DFT results

Within optB86b-vdW, SrB₂O₃(OH)₂ (P2₁) is found to have a conventional cell volume of 175.6 Å³, a number of formula units Z of 2 and a volume per atom of 8.780 Å³.

NaHfAsSe (R3m) was studied in DFT-r2SCAN, where its volume of the conventional unit cell (hexagonal axes, 12 atoms) equals 279.0 Å³.

Within MACE-MPA-0 (machine-learned potential), CaLa₂CoO₆ (calcium lanthanum cobalt oxide) (R-3) is found to have a unit cell volume (hexagonal axes, Z = 3) of 395.0 Å³.

Within r²SCAN+rVV10, RhSiSb (C2/m) is found to have a unit cell volume of 2966 Å³ and a number of formula units Z of 52.

WRu2Ga (P4/mmm) was studied in DFT-r2SCAN, where its conventional cell volume equals 56.43 Å³, its number of formula units Z equals 1 and its volume per atom equals 14.11 Å³.

intermetallic W₇Cu (C2/m) was studied in r²SCAN+SOC, where its unit cell volume (Z = 2) equals 248.4 Å³.

Within r²SCAN+rVV10, C₃₀H₃₂N₂O₂S₂Si₂ (P-1) is found to have a unit-cell volume (70 atoms) of 725.2 Å³ and a volume per atom of 10.36 Å³.

Within DFT-PBE, hafnium germanate (HfGeO₄) (Cmmm) is found to have a cell volume V of 136.3 Å³ and a number of atoms in the cell of 12.

Within DFT-r2SCAN, copper (Cu) (Fm-3m) is found to have a unit cell volume of 46.03 Å³ and a number of atoms in the cell of 4.

intermetallic Zr₂PtGa₂ (C2/m) was studied in DFT-r2SCAN, where its volume of the unit cell equals 366.4 Å³ and its number of atoms in the cell equals 20.

MoNiP (Pnma) was studied in DFT-PBEsol, where its conventional cell volume equals 144.0 Å³ and its number of atoms in the cell equals 12.

Pt3CuSi6 (R-3m) was studied in DFT-PBEsol, where its volume of the unit cell (hexagonal axes) equals 468.3 Å³ and its number of atoms in the cell equals 30.

Within DFT-r2SCAN, Ba(OH)₂·H₂O (Cm) is found to have a cell volume V of 185.6 Å³ and a number of formula units Z of 2.

LiSrN (lithium strontium nitride) (P4₂/mmc) was studied in PET-OMat-S (machine-learned potential), where its cell volume V (Z = 2) equals 110.2 Å³.

La₃HgO (lanthanum mercury oxide) (Imma) was studied in r²SCAN+rVV10, where its unit cell volume (Z = 4) equals 509.0 Å³.

Within AM05, MgZnPI (P3m1) is found to have a unit cell volume of 112.5 Å³ and a number of formula units Z of 1.

Within DFT-HSE06, Cd4S2SeTe (P-4m2) is found to have a cell volume V of 229.0 Å³, a number of atoms in the cell of 8 and a volume per atom of 28.63 Å³.

Within DFT-r2SCAN, Al (I-43d) is found to have a volume of the conventional unit cell of 205.7 Å³ and a number of atoms in the cell of 12.

Ba2LaBiO6 (Fm-3m) was studied in DFT-r2SCAN, where its unit cell volume (Z = 4) equals 691.6 Å³.

CmSiBO5 (P31) was studied in DFT-r2SCAN, where its unit cell volume equals 265.4 Å³ and its number of atoms in the cell equals 24.

Within PET-OMAD-S (machine-learned potential), Bi2ZnS4 (I-42d) is found to have a unit-cell volume (28 atoms) of 709.9 Å³.

Within MACE-MPA-0 (machine-learned potential), LiSc₂OsO₆ (lithium scandium osmium oxide) (P2₁/c) is found to have a volume of the conventional unit cell (Z = 2) of 214.4 Å³.

intermetallic CaMgGa₃ (I-4m2) was studied in PET-MAD-S 1.6 (machine-learned potential), where its cell volume equals 206.3 Å³ and its number of formula units Z equals 2.

Within DFT (LDA), CaAg₃Si (calcium silver silicide) (I4mm) is found to have a conventional cell volume of 191.7 Å³, a number of atoms in the cell of 10 and a volume per atom of 19.17 Å³.

intermetallic NbAg₄ (I4/m) was studied in DFT-PBEsol, where its volume of the conventional unit cell equals 167.4 Å³ and its number of formula units Z equals 2.

cadmium diphosphide (CdP₂) (P4₃2₁2) was studied in r²SCAN+rVV10, where its unit cell volume equals 241.4 Å³ and its number of formula units Z equals 4.

Within TPSS, Ag₂HfWO₆ (silver hafnium tungsten oxide) (R3) is found to have a conventional cell volume (hexagonal axes, 30 atoms) of 414.8 Å³.

Within DFT-PBEsol, YCo₂P₂ (yttrium cobalt phosphide) (P4/nmm) is found to have a cell volume of 133.9 Å³ and a number of formula units Z of 2.

Na₂TaNbO₆ (sodium tantalum niobium oxide) (P4/mmm) was studied in PET-OMAD-S (machine-learned potential), where its unit cell volume (10 atoms) equals 123.0 Å³.

SrHPO4 (P-1) was studied in DFT-HSE06, where its unit cell volume equals 169.0 Å³ and its number of formula units Z equals 2.

Within vdW-DF-C09, Pb₃Ge₅ (lead germanide) (R3m) is found to have a cell volume V (hexagonal axes) of 686.4 Å³ and a number of formula units Z of 3.

Within DFT-r2SCAN, Ba₃CuIrO₆ (barium copper iridium oxide) (C2/c) is found to have a conventional cell volume of 689.9 Å³ and a number of atoms in the cell of 44.